Computed values

| formula | space group | functional | result |
|---|---|---|---|
| ordered ZnS₀.₁₂₅Se₀.₈₇₅ | P3m1, No. 156 | PET-OMAD-S (machine-learned potential) | volume of the conventional unit cell (16 atoms) 351.6 Å³ |
| VInO₄-V | - | DFT-PBEsol | unit-cell volume (Z = 2) 131.7 Å³ |
| Mo2Pd5Ir | Amm2 | DFT-r2SCAN | cell volume V (16 atoms) 236.4 Å³ |
| Ba₄Ge₃O₁₀ | I4/mmm, No. 139 | DFT-r2SCAN | volume of the unit cell 447.7 Å³; number of atoms in the cell 34 |
| AgScZr2 | P4mm | DFT-PBEsol | cell volume 83.34 Å³; number of formula units Z 1; volume per atom 20.84 Å³ |
| Bi₂HoO₄I | P4/mmm, No. 123 | DFT-r2SCAN | cell volume 147.3 Å³; number of formula units Z 1 |
| GaZn₂LiSe₄ | I-4, No. 82 | r2SCAN+rVV10 | unit cell volume (Z = 2) 360.6 Å³; volume per atom 22.54 Å³ |
| Pd2InAl3 | Fmm2 | vdW-DF | conventional cell volume 446.1 Å³; number of atoms in the cell 24 |
| B3P2Sb | P3m1 | PET-OMAD-S (machine-learned potential) | unit cell volume 81.18 Å³; number of atoms in the cell 6 |
| Mo₇WN₈ | Cm, No. 8 | DFT-r2SCAN | cell volume V 324.3 Å³; number of formula units Z 2; volume per atom 10.13 Å³ |
| Zr₃HfSi₄Se₄ | I4mm, No. 107 | DFT-PBEsol | cell volume 430.6 Å³; number of formula units Z 2; volume per atom 17.94 Å³ |
| ZrSiC₂ | R3m, No. 160 | TM | unit cell volume (hexagonal axes, Z = 6) 316.0 Å³ |